At the r²SCAN with HSE06 band edges level, a potassium atom occupying a barium lattice site in 9R perovskite BaSiO3 (6c (0, 0, 0.21)) (remark: further charges may be stable) shows an emission linewidth at 300 K for electron capture by the 0 charge state of 0.81 eV.
According to r²SCAN, Sr2Ag2TeSeF2 [P4mm, #99] has a G-modulus of 26.0 GPa, a Young's modulus of 67.4 GPa, a Poisson ratio of 0.30, a ρ of 6.15 g/cm3, a modulus of hydrostatic compression of 54.5 GPa and a universal anisotropy index (5G_V/G_R + K_V/K_R − 6) of 0.44.
According to r²SCAN+SOC, a (100)-oriented surface of CdTe (cadmium telluride) [Pmmn, #59] (t_film = 11.5 Å) (remark: doubtful: it includes the strain energy of another functional's geometry) has an E_surf of 0.2 J/m².
According to LDA, orthorhombic MgSiN2 [Pna21, #33] (+0.75% biaxial strain parallel to (100)) has an E_strained − E_unstrained of 1.127 meV per atom and an avg. in-plane stress (+ = tension) of 2.694 GPa.
At the r²SCAN level, intermetallic CoAl3 [Cmcm, #63] shows a d(log moment)/d(log volume) of 3.98 and a modulus of hydrostatic compression of 123 GPa.
At the HSE06 + SOC level, Al0.1875Ga0.8125N/Al0.75Ga0.25N on Al0.75Ga0.25N(0001) (remark: this method failed a lab check: barrier for holes) shows a valence band offset (Al0.1875Ga0.8125N relative to Al0.75Ga0.25N) of 0.516 eV.
At the r²SCAN level, Hf6MnIn2 [P-62m] (remark: metallic, and in good metals electrons carry most of the heat) shows a bulk-to-shear modulus ratio of 1.88, a longitudinal sound velocity of 3.89 km s⁻¹, a shear wave velocity of 2.17 km s⁻¹, a mean acoustic wave velocity of 2.42 km s⁻¹, a Debye temperature T_D of 260 K and a κ_ph,min of 0.60 W/(m·K).
According to r²SCAN, Sc2InS4 (scandium indium sulfide) [Fd-3m, #227] has an atomic volume of 23 Å³ per atom.
At the r²SCAN level, ordered In0.5Al0.5N [Pmc21, #26] shows an In phonon band center of 166 1/cm, an Al phonon band center of 416 1/cm and a N phonon band center of 564 1/cm.
At the PET-OMat-S (machine-learned potential) level, intermetallic Sc4Ru2LiCu [P4/nmm, #129] (2/2 superlattice) shows a formation enthalpy of -0.4 eV atom⁻¹.
At the DD-RSH-CAM level, a lithium atom occupying a mercury lattice site in BaHgSe2 (barium mercury selenide) [Pmc21, #26] (at (0.5, 0.14, 0.51) on the 2b Wyckoff position) shows a (-/+) thermodynamic transition level above the valence band edge of 0.67 eV and a (-/+) thermodynamic transition level below the conduction band edge of 1.23 eV.
At the r²SCAN level, a complex of a calcium atom occupying an aluminum lattice site and a nitrogen atom occupying an oxygen lattice site in alpha-Al2O3 (remark: the host may rearrange around Ca_Al–N_O(+2)) shows a metastable (2+/3+) thermodynamic transition level above the valence band edge of -0.56 eV and a metastable (+/2+) thermodynamic transition level above the valence band edge of 1.49 eV.
At the r²SCAN+rVV10 level, columbite-type CaNb2O6(100) covered by tetragonal Zr3GeO8(101) shows a work of separation per unit area of 1.84 J/m², a minimum distance across the interface d_min of 2.14 Å and an interface dipole potential step ΔV of 3.13 eV.
At the r²SCAN+rVV10 level, Rb2MnSiTe4 [I-42m, #121] shows a net magnetization of 0.0 μ_B/atom.
At the r²SCAN+rVV10 level, the (10-11) surface of KAu3SnSi2Te6 [R3] (remark: may be polar) shows an E_surf of 0.3 J/m².
At the r²SCAN level, intermetallic CaZnIn2 [Cmcm, #63] shows an elastic constant C44 of 8.1 GPa, an elastic constant C55 of 41.1 GPa and an elastic constant C66 of 19.5 GPa.
At the HSE06 level, a magnesium atom occupying a lutetium lattice site in LuY3O6 (lutetium yttrium oxide) [C2, #5] (4c (0.25, 0.28, 0.22)) shows a (-/+) thermodynamic transition level above the valence band edge of 1.11 eV and a (-/+) thermodynamic transition level below the conduction band edge of 4.48 eV.
According to r²SCAN+rVV10, intermetallic BaGaBi [P63mc, #186] has a density of states at the Fermi energy including spin-orbit interaction of 0.09 per eV per atom.
At the r²SCAN+rVV10 level, ZnMnGa4Se8 (zinc manganese gallium selenide) [P-4, #81] (remark: without LO-TO splitting) shows a highest-frequency Γ mode without LO–TO splitting of 272 1/cm.
According to HSE06, Zn4Cu3 [I4/mmm] has a DOS within ~0.2 eV of E_F of 0.197 states/eV per atom.
At the r²SCAN level, antimony-121 Mössbauer spectra of NbPd6Sb (niobium palladium antimonide) [P4/mmm, #123] shows an antimony isomer shift referenced to InSb of 1.18 mm/s, a Sb quadrupole coupling constant of -0.55 mm/s, an EFG V_zz (Sb) of 1.26 ×10²¹ V/m² and an asymmetry parameter of the electric field gradient at Sb of 0.00.
At the r²SCAN+rVV10 with HSE06 band edges level, orthorhombic CaSO4(100)/rhombohedral BaGeF6(11-20) shows a valence band offset (CaSO4 relative to BaGeF6) of 2.12 eV and a conduction band offset (CaSO4 relative to BaGeF6) of 1.78 eV.
According to r²SCAN, YZn4Si2 (yttrium zinc silicide) [Cmmm, #65] (remark: elastically unstable) has an elastic constant C44 of 5.4 GPa, an elastic constant C55 of 22.9 GPa and an elastic constant C66 of -4.3 GPa.
At the r²SCAN level, the (001) Ag2MgGeS4 surface [P-42m, #111] (remark: may be polar) shows an E_surf of 1.1 J/m².
According to r²SCAN, MgRu [P4/nmm] has a ρ of 6.31 g/cm3, a decomposition energy ΔE_d (compound minus competing phases) of 102 meV per atom, a cohesive energy of 4.02 eV atom⁻¹ and a DOS at the Fermi level of 0.60 per eV per atom.
At the HSE06 level, intermetallic CoCuIn [I4mm, #107] (remark: without LO-TO splitting) shows a highest-frequency Γ mode without LO–TO splitting of 201 1/cm.
According to r²SCAN+rVV10, CH3CsN2O [P212121] has an elastic constant C44 of 12.4 GPa, an elastic constant C55 of 12.8 GPa and an elastic constant C66 of 8.4 GPa.
According to r²SCAN, CaCu2As2 [I4/mmm] has a formation enthalpy of -0.6 eV atom⁻¹.
According to r²SCAN, intermetallic ThCu4Au [F-43m, #216] has an imaginary part of the interband dielectric function at 0.5 eV of 24, an imaginary part of the interband dielectric function at 0.75 eV of 28, an imaginary part of the interband dielectric function at 1 eV of 18, an imaginary part of the interband dielectric function at 1.25 eV of 8.7, an imaginary part of the interband dielectric function at 1.5 eV of 26 and an imaginary part of the interband dielectric function at 2 eV of 34.
At the r²SCAN level, Y4RhS3 (yttrium rhodium sulfide) [Cmmm, #65] shows an unscreened Drude plasma energy of 2.99 eV, a lowest unscreened intraband plasma energy over electric-field directions of 2.50 eV, an energy of the lowest plasmon mode of 12.68 eV, a total solar absorptance of an opaque surface of 55 %, a visible light transmission (VLT) through a 10 nm film of 44 % and a hyperbolic spectral bandwidth Δ(ħω) of 0.00 eV.
At the r²SCAN level, Ca2Fe3Al9 [C2/c] shows an average partial charge on calcium by Bader partitioning of 1.28 e, an average partial charge on iron by Bader partitioning of -2.35 e and an average partial charge on aluminum by Bader partitioning of 0.50 e.
At the r²SCAN+rVV10 with HSE06 band edges level, Cr on Hg's site in β-HgS [F-43m] (in the growth that favours it most) (remark: further charges may be stable) shows a defect formation energy at mid-gap of 0.84 eV.